DFT results

Task: estimate the r2SCAN+rVV10 result for C28H24O4 (space group P-1).
Answer: energy offset between the first and second valence bands 0.93 eV

Q: What does r2SCAN+rVV10 give for C6H3ClF5N (space group P-1)?
A: The energy offset between the first and second valence bands is 0.00 eV.

Task: estimate the r2SCAN result for Pb₄RhSb₃O₁₃ (space group R3m).
Answer: energy offset between the first and second valence bands 0.00 eV

Task: estimate the r2SCAN+rVV10 result for AlCl₅ (space group Cm).
Answer: energy offset between the first and second valence bands 0.96 eV

Task: estimate the r2SCAN result for AuIrS₂ (space group P6₃/mmc).
Answer: energy offset between the first and second valence bands 0.03 eV

Task: estimate the r2SCAN result for ZnSiN2 (space group I-42d).
Answer: energy offset between the first and second valence bands 0.44 eV

Task: estimate the r2SCAN result for Hf(SeO₃)₂ (space group P2₁/c).
Answer: energy offset between the first and second valence bands 0.02 eV

Q: What does r2SCAN+rVV10 give for KPbPmBr₆ (space group P3̄1c)?
A: The energy offset between the first and second valence bands is 0.00 eV.

Task: estimate the r2SCAN result for KTlCO₃ (space group C2/c).
Answer: energy offset between the first and second valence bands 0.00 eV

Task: estimate the r2SCAN+rVV10 result for Cs₃TbDy₂Se₆ (space group C2/m).
Answer: energy offset between the first and second valence bands 0.00 eV

Task: estimate the r2SCAN+rVV10 result for CsPbErBr6 (space group P312).
Answer: energy offset between the first and second valence bands 0.54 eV

Q: What does r2SCAN+rVV10 give for RbNaSn2As2 (space group P3m1)?
A: The energy offset between the first and second valence bands is 0.73 eV.

Task: estimate the r2SCAN+rVV10 result for SeI3 (space group C2/m).
Answer: energy offset between the first and second valence bands 0.08 eV

Q: What does r2SCAN+rVV10 give for RbPb₂BiCl₈ (space group P2/m)?
A: The energy offset between the first and second valence bands is 0.58 eV.

Q: What does r2SCAN give for Bi2O2Se (space group I4/mmm)?
A: The energy offset between the first and second valence bands is 0.28 eV.

Q: What does r2SCAN+rVV10 give for K2LiZnBr5 (space group Cmc21)?
A: The energy offset between the first and second valence bands is 0.00 eV.